Calculated properties

Q: What does r2SCAN give for Li3H2 (space group P-3m1)?
A: The total magnetic moment is 0.00 μB per formula unit.

Q: What does r2SCAN give for tetragonal CaIn₂SnN₄ (space group I4̄2m)?
A: The total magnetic moment is 0.00 μB per formula unit.

Task: estimate the r2SCAN+rVV10 result for Rb2NaHoCl6 (space group I4/m) (remark: 4f moments left out).
Answer: total magnetic moment 0.00 μB per formula unit

Task: estimate the r2SCAN+rVV10 result for trigonal Ra₂H (space group P3m1).
Answer: total magnetic moment 0.71 μB per formula unit

Q: What does r2SCAN+rVV10 give for Rb3As7 (space group P21)?
A: The total magnetic moment is 0.00 μB per formula unit.

Task: estimate the r2SCAN result for orthorhombic Sc₂WN₄ (space group Fmm2).
Answer: total magnetic moment 0.00 μB per formula unit

Task: estimate the r2SCAN+rVV10 result for tetragonal InSn₂Bi (space group I4̄2d).
Answer: total magnetic moment 0.00 μB per formula unit

Q: What does r2SCAN+rVV10 give for monoclinic KLiPu₂Cl₈ (space group P2/m)?
A: The total magnetic moment is 0.00 μB per formula unit.

Q: What does optB86b-vdW give for monoclinic RbLiSnO₂ (space group C2/m)?
A: The total magnetic moment is 0.00 μB per formula unit.

Q: What does r2SCAN give for MnPtSb (space group F-43m)?
A: The total magnetic moment is 4.16 μB per formula unit.

Q: What does HSE06 give for Li2GaGeO3N (space group Ama2)?
A: The total magnetic moment is 0.00 μB per formula unit.

Task: estimate the r2SCAN result for rhombohedral ZnMn₃O₇ (space group R3̄) (remark: the magnetic order is undecided).
Answer: total magnetic moment 9.00 μB per formula unit

Q: What does r2SCAN give for orthorhombic NiPt₂Si₆ (space group Immm)?
A: The total magnetic moment is 0.00 μB per formula unit.

Q: What does r2SCAN+rVV10 give for Cs2In2TeS3 (space group C2/c)?
A: The total magnetic moment is 0.00 μB per formula unit.

Task: estimate the PBE result for MoPtSe4 (space group Cmmm) (remark: another spin order may be lower).
Answer: total magnetic moment 0.71 μB per formula unit

Q: What does r2SCAN+rVV10 give for monoclinic Na₃Y₂USe₆ (space group C2/m)?
A: The total magnetic moment is 3.0 μB per formula unit.

Q: What does PBE+U give for 1T-FeI₂ (remark: in its own antiferromagnetic order)?
A: The total magnetic moment is 0.00 μB per formula unit.

Task: estimate the optB88-vdW result for α-Co₂SiO₄ (remark: in its own antiferromagnetic order).
Answer: total magnetic moment 0.00 μB per formula unit

Task: estimate the r2SCAN+U result for rhombohedral BaPuCl₆ (space group R3̄).
Answer: total magnetic moment 4.0 μB per formula unit

Task: estimate the PW91 result for orthorhombic BaCaRu₂O₆ (space group Imm2) (remark: another spin order may be lower).
Answer: total magnetic moment 3.53 μB per formula unit

Q: What does LDA give for orthorhombic Fe₃AlB₄ (space group Pmmm)?
A: The total magnetic moment is 2.98 μB per formula unit.

Q: What does r2SCAN give for monoclinic HfTi₂Cr₃Ge₃ (space group P2₁/c)?
A: The total magnetic moment is 0.00 μB per formula unit.

Task: estimate the r2SCAN result for tetragonal CuCd₂AlSe₄ (space group I4̄2m).
Answer: total magnetic moment 0.00 μB per formula unit

Q: What does PBE give for orthorhombic W₉Ir₉B₂ (space group Imm2)?
A: The total magnetic moment is 0.00 μB per formula unit.

Task: estimate the r2SCAN result for tetragonal BaY₂PdO₅ (space group P4/mbm).
Answer: total magnetic moment 0.00 μB per formula unit

Task: estimate the r2SCAN+rVV10 result for tetragonal LiCeF₅ (space group I4₁/a).
Answer: total magnetic moment 0.00 μB per formula unit

Task: estimate the HSE06 result for monoclinic AgZnInTe₃ (space group Cm).
Answer: total magnetic moment 0.00 μB per formula unit

Q: What does r2SCAN give for orthorhombic NbVO₄ (space group Cmmm) (remark: other calculations of this phase find no net moment)?
A: The total magnetic moment is 2.00 μB per formula unit.

Q: What does HSE06 give for MgO (space group Fm-3m)?
A: The total magnetic moment is 0.00 μB per formula unit.

Q: What does r2SCAN give for rhombohedral Cs₇Pb₇O₉(BO₃) (space group R3)?
A: The total magnetic moment is 0.00 μB per formula unit.

Q: What does r2SCAN give for tetragonal Fe₁₈CoGa₄Te₄ (space group P4/mmm)?
A: The total magnetic moment is 50.91 μB per formula unit.

Q: What does r2SCAN give for monoclinic SmGaTe₂ (space group P2₁/m) (remark: 4f moments left out)?
A: The total magnetic moment is 0.00 μB per formula unit.